{"formula": "HgCdTe2", "sg": "Pmn21", "xc": "r2SCAN+rVV10", "unit cell volume [Å³]": 267.4, "number of formula units Z": 2}
{"formula": "ordered GaTe0.5Se0.5", "sg": "Ima2", "xc": "PET-MAD-S 1.6 (machine-learned potential)", "unit cell volume [Å³]": 427.0, "number of atoms in the cell": 16}
{"formula": "rock salt ThC", "sg": "Fm-3m", "xc": "MS2", "unit cell volume (8 atoms) [Å³]": 149.9}
{"formula": "AgAuWSe4", "sg": "I222", "xc": "r2SCAN+rVV10", "unit cell volume [Å³]": 366.5, "number of formula units Z": 2, "volume per atom [Å³]": 26.18}
{"formula": "Sr2CdPbS4", "sg": "P2/m", "xc": "PET-OMAD-S (machine-learned potential)", "unit cell volume (Z = 1) [Å³]": 197.7, "volume per atom [Å³]": 24.71}
{"formula": "MgSn2Br4Cl2", "sg": "C2/m", "xc": "r2SCAN+rVV10", "unit cell volume (18 atoms) [Å³]": 546.1, "volume per atom [Å³]": 30.34}
{"formula": "CsLuO2", "sg": "P63/mmc", "xc": "r²SCAN", "unit cell volume [Å³]": 142.2, "number of atoms in the cell": 8}
{"formula": "MgZn", "sg": "Pm-3m", "xc": "r²SCAN", "unit cell volume [Å³]": 34.58, "number of formula units Z": 1}
{"formula": "KLi2Bi", "sg": "Fm-3m", "xc": "r2SCAN+rVV10", "unit cell volume (16 atoms) [Å³]": 388.5}
{"formula": "Ba2UMnS5O", "sg": "I4mm", "xc": "SOGGA", "unit cell volume [Å³]": 440.0, "number of formula units Z": 2, "volume per atom [Å³]": 22.00}
{"formula": "SrCaAuCu", "sg": "Amm2", "xc": "r2SCAN+SOC", "unit cell volume (8 atoms) [Å³]": 212.2, "volume per atom [Å³]": 26.53}
{"formula": "Mg2AuIn", "sg": "Cmmm", "xc": "LDA", "unit cell volume [Å³]": 151.1, "number of formula units Z": 2, "volume per atom [Å³]": 18.89}
{"formula": "YMnSi", "sg": "P4/nmm", "xc": "rVV10", "unit cell volume [Å³]": 110.5, "number of formula units Z": 2}
{"formula": "TiNbCN", "sg": "Cm", "xc": "PBEsol", "unit cell volume [Å³]": 244.8, "number of atoms in the cell": 24}
{"formula": "Ta2HfC2Si", "sg": "I4mm", "xc": "PET-MAD-S 1.6 (machine-learned potential)", "unit cell volume (12 atoms) [Å³]": 172.1}
{"formula": "Rb2IrN2", "sg": "P-3m1", "xc": "r²SCAN", "unit cell volume [Å³]": 127.0, "number of formula units Z": 1}
{"formula": "CoSn2", "sg": "Fm-3m", "xc": "r2SCAN+rVV10+SOC", "unit cell volume (Z = 4) [Å³]": 228.2}
{"formula": "Ba3ZrTi2O9", "sg": "Amm2", "xc": "PBEsol", "unit cell volume [Å³]": 404.8, "number of atoms in the cell": 30}
{"formula": "Nb2Mo5", "sg": "I4/mmm", "xc": "SevenNet-l3i5 (machine-learned potential)", "unit cell volume (Z = 2) [Å³]": 231.6, "volume per atom [Å³]": 16.54}
{"formula": "Li2AlGe", "sg": "F-43m", "xc": "r²SCAN", "unit cell volume [Å³]": 256.8, "number of formula units Z": 4, "volume per atom [Å³]": 16.05}
{"formula": "MgK2ZnH5F", "sg": "I4mm", "xc": "HSE06", "unit cell volume [Å³]": 251.2, "number of atoms in the cell": 20}
{"formula": "Rb2TlVI6", "sg": "R-3", "xc": "r2SCAN+U+rVV10", "unit cell volume (hexagonal axes) [Å³]": 1259, "number of atoms in the cell": 30}
{"formula": "RuRhAu2", "sg": "I-4m2", "xc": "PBEsol", "unit cell volume [Å³]": 120.9, "number of formula units Z": 2, "volume per atom [Å³]": 15.11}
{"formula": "Ba2Sn", "sg": "C2/m", "xc": "HSE06", "unit cell volume [Å³]": 1020, "number of atoms in the cell": 24}